crystal & space group & system & theory & remark & result \\
\hline
Ta2S5 & Cmmm & - & SevenNet-0 (machine-learned potential) & doubtful: it relaxed to a cell whose proportions differ from the given one's by over 8% & lowest optical phonon at the zone centre (negative if imaginary) -128.5 cm⁻¹ \\
TiZn5Sb & P4/mmm & - & DFT-PBEsol & - & lowest optical phonon at the zone centre (negative if imaginary) 78.87 cm⁻¹; resistivity from phonons at 300 K (in the basal plane) 23.37 μΩ cm; resistivity from phonons at 300 K (along c) 30.19 μΩ cm; electron-phonon coupling constant λ 0.429; electrons' mean free path at 300 K 5.536 nm \\
In5N2PAs2 & Imm2 & - & PET-MAD-S 1.6 (machine-learned potential) & - & lowest optical phonon at the zone centre (negative if imaginary) 51.66 cm⁻¹ \\
SrAgPO4 & I-4 & - & DFT-PBEsol & - & lowest optical phonon at the zone centre (negative if imaginary) 46.30 cm⁻¹; mean electronic relative permittivity 2.825; long-wavelength refractive index (mean over directions) 1.681; birefringence (extraordinary less ordinary index) -0.023 \\
CaFI & P4/nmm & - & PET-MAD-S 1.6 (machine-learned potential) & - & lowest optical phonon at the zone centre (negative if imaginary) 55.10 cm⁻¹ \\
CaMgPt2Al & I-4m2 & - & DFT-PBEsol & - & lowest optical phonon at the zone centre (negative if imaginary) 95.08 cm⁻¹; resistivity from phonons at 300 K (in the basal plane) 10.72 μΩ cm; resistivity from phonons at 300 K (along c) 7.548 μΩ cm; electron-phonon coupling constant λ 0.271; electrons' mean free path at 300 K 14.43 nm \\
CaPdNiP2 & I-4m2 & [001] axis strained uniaxially by +3.6% & PET-OMat-S (machine-learned potential) & - & lowest optical phonon at the zone centre (negative if imaginary) 76.25 cm⁻¹ \\
ordered Ge0.3Si0.7 & Imm2 & keeping the Sn3Si7 lattice & PET-MAD-S 1.6 (machine-learned potential) & - & lowest optical phonon at the zone centre (negative if imaginary) 81.64 cm⁻¹ \\
LaYCuGe & Amm2 & - & DFT-PBEsol & - & lowest optical phonon at the zone centre (negative if imaginary) 99.66 cm⁻¹; electron-phonon coupling constant λ 0.779; electrons' mean free path at 300 K 1.936 nm \\
BaPb2GaO4F & I4/mcm & - & SevenNet-l3i5+D3(BJ) (machine-learned potential) & - & lowest optical phonon at the zone centre (negative if imaginary) -53.69 cm⁻¹ \\
Cd2MgSeTe2 & Cm & - & DFT-PBEsol & - & lowest optical phonon at the zone centre (negative if imaginary) 37.96 cm⁻¹ \\
CuC4N3 & Ima2 & keeping the AgC4N3 lattice & rVV10 & - & lowest optical phonon at the zone centre (negative if imaginary) 53.64 cm⁻¹ \\
ZrSn2S4Se2 & Cm & biaxial ε_∥ = +0.75%, (010) plane & rVV10 & - & lowest optical phonon at the zone centre (negative if imaginary) 38.01 cm⁻¹ \\
TaNbPd2 & P4/mmm & - & DFT (LDA) & - & lowest optical phonon at the zone centre (negative if imaginary) 100.9 cm⁻¹ \\
Ga3B2Bi5 & I-4m2 & - & DFT (r2SCAN) & - & lowest optical phonon at the zone centre (negative if imaginary) 31.37 cm⁻¹ \\
Mg2HgSn & Fm-3m & - & PET-MAD-S 1.6 (machine-learned potential) & - & lowest optical phonon at the zone centre (negative if imaginary) 66.20 cm⁻¹ \\
HfPd3Au2 & Cmmm & - & hybrid DFT (HSE06) & - & lowest optical phonon at the zone centre (negative if imaginary) 83.46 cm⁻¹ \\
SrMgNiGa & R3m & - & SevenNet-l3i5 (machine-learned potential) & - & lowest optical phonon at the zone centre (negative if imaginary) 78.33 cm⁻¹ \\
Mg3ZrIr4 & Im-3m & - & DFT-PBEsol & - & lowest optical phonon at the zone centre (negative if imaginary) 69.66 cm⁻¹; electron-phonon coupling constant λ 0.120; electrons' mean free path at 300 K 31.74 nm \\
Li4Sr3SnSiN6 & Cm & - & DFT-PBEsol & - & lowest optical phonon at the zone centre (negative if imaginary) 48.95 cm⁻¹; mean electronic relative permittivity 5.603; long-wavelength refractive index (mean over directions) 2.367 \\
InSnCu4 & F-43m & - & DFT-PBEsol & - & lowest optical phonon at the zone centre (negative if imaginary) 56.46 cm⁻¹ \\
Ti3VC2Sb2 & P3m1 & - & DFT-PBEsol & - & lowest optical phonon at the zone centre (negative if imaginary) 84.43 cm⁻¹; resistivity from phonons at 300 K (in the basal plane) 15.69 μΩ cm; resistivity from phonons at 300 K (along c) 45.46 μΩ cm; electron-phonon coupling constant λ 0.334; electrons' mean free path at 300 K 6.875 nm \\
Ba2TaO4 & I4/mmm & at 4 GPa & hybrid DFT (HSE06) & - & lowest optical phonon at the zone centre (negative if imaginary) 92.42 cm⁻¹ \\
ordered Ga0.5Al0.5N & P-4m2 & at 7.5 GPa & DFT (r2SCAN) & - & lowest optical phonon at the zone centre (negative if imaginary) 179.4 cm⁻¹; mean lattice thermal conductivity at 300 K 136.0 W/(m K); lattice thermal conductivity across the c axis at 300 K 158.2 W/(m K); lattice thermal conductivity along the c axis at 300 K 91.44 W/(m K); mean lattice thermal conductivity at 300 K with a single isotope of each element 148.1 W/(m K) \\
AuSnSb2 & Cmmm & at 1 GPa & DFT (r2SCAN) & - & lowest optical phonon at the zone centre (negative if imaginary) 49.99 cm⁻¹ \\
Sr4SbPBr2 & I-4m2 & - & DFT-PBEsol & - & lowest optical phonon at the zone centre (negative if imaginary) 36.35 cm⁻¹ \\
Al6As5Sb & P-4m2 & - & DFT (r2SCAN) & - & lowest optical phonon at the zone centre (negative if imaginary) 59.11 cm⁻¹; mean lattice thermal conductivity at 300 K 48.37 W/(m K); lattice thermal conductivity across the c axis at 300 K 56.94 W/(m K); mean lattice thermal conductivity at 300 K with a single isotope of each element 48.85 W/(m K) \\
ordered CuGaSe1.5S0.5 & C2 & at 2 GPa & PET-OMat-S+D3(BJ) (machine-learned potential) & - & lowest optical phonon at the zone centre (negative if imaginary) 49.82 cm⁻¹ \\
chalcopyrite CdSnAs2 & I-42d & - & DFT (LDA) & doubtful: differences from other cells or methods may come from unequal k-meshes, smearings or other settings & lowest optical phonon at the zone centre (negative if imaginary) 43.70 cm⁻¹ \\
HfIr & Pmma & - & DFT-PBEsol & - & lowest optical phonon at the zone centre (negative if imaginary) 45.75 cm⁻¹ \\
Sb2Se2Te & R3m & [1-100] axis strained uniaxially by +1.2% & rVV10 & - & lowest optical phonon at the zone centre (negative if imaginary) 42.87 cm⁻¹ \\
KGaH2 & Cmcm & - & DFT-PBEsol & - & lowest optical phonon at the zone centre (negative if imaginary) 85.01 cm⁻¹ \\